MoPt2-type WPt₂ was studied in r²SCAN+SOC, where its volume of the conventional unit cell (6 atoms) equals 90.86 Å³. TiPt₂S₆ (space group R3̄) was studied in r²SCAN+D3(BJ), where its unit cell volume (hexagonal axes, 27 atoms) equals 519.4 Å³ and its volume per atom equals 19.24 Å³. MoBeB4 (space group P-6m2) was studied in r²SCAN, where its cell volume equals 49.74 Å³, its number of formula units Z equals 1 and its volume per atom equals 8.290 Å³. RbLi₄La (space group P6/mmm) was studied in r²SCAN+rVV10, where its unit-cell volume (Z = 1) equals 220.3 Å³ and its volume per atom equals 36.72 Å³. AgGaS₂ (space group P3m1) was studied in GGA-PBEsol, where its volume of the conventional unit cell equals 73.41 Å³ and its number of atoms in the cell equals 4. Within HSE06, Ga2SbBi (space group P-4m2) is found to have a conventional cell volume (4 atoms) of 121.8 Å³. NbMoN (space group Pmn2₁) was studied in GGA-PBEsol, where its cell volume V equals 75.12 Å³ and its number of formula units Z equals 2. Within SevenNet-l3i5 (machine-learned potential), ordered AgAl₀.₂₅Ga₀.₇₅Te₂ (space group C2) is found to have a unit cell volume (32 atoms) of 1014 Å³. Within PET-OMat-S (machine-learned potential), Co2Pt2Ni3 (space group R-3m) is found to have a unit cell volume (hexagonal axes, 21 atoms) of 263.1 Å³. Mn5FeAl3 (space group Fmm2) was studied in r²SCAN (remark: doubtful: a missing or small moment may come from starting with too little spin, or none), where its unit cell volume (Z = 4) equals 404.0 Å³ and its volume per atom equals 11.22 Å³. KZrTe₂ (space group R3m) was studied in HSE06, where its cell volume V (hexagonal axes) equals 374.7 Å³, its number of formula units Z equals 3 and its volume per atom equals 31.22 Å³. Fe2NiB (space group Pnma) was studied in r²SCAN, where its unit cell volume equals 155.8 Å³ and its number of formula units Z equals 4.